orthorhombic BaO6SnSrTi [Pmmm] by PBE0 (remark: doubtful: it includes the strain energy of another functional's geometry) -> energy of mixing from Ba2TiSnO6 and Sr2TiSnO6 in the P4/mmm structure 3.208 meV/atom